Computed values

Task: estimate the DFT (r2SCAN) result for Sr3Al2Ge2 (Immm).
Answer: vibrational entropy at 50 K 31.5 J/(mol K), vibrational entropy at 100 K 97.3 J/(mol K), vibrational entropy at 200 K 194.6 J/(mol K), vibrational entropy at 298 K 259.0 J/(mol K), vibrational entropy at 600 K 378.0 J/(mol K) and vibrational entropy at 1000 K 466.2 J/(mol K)

Task: estimate the DFT (r2SCAN) result for LaAuSn (P6$_3$mc).
Answer: vibrational entropy at 50 K 30.0 J/(mol K), vibrational entropy at 100 K 67.2 J/(mol K), vibrational entropy at 200 K 114.3 J/(mol K), vibrational entropy at 298 K 143.1 J/(mol K), vibrational entropy at 600 K 194.7 J/(mol K) and vibrational entropy at 1000 K 232.8 J/(mol K)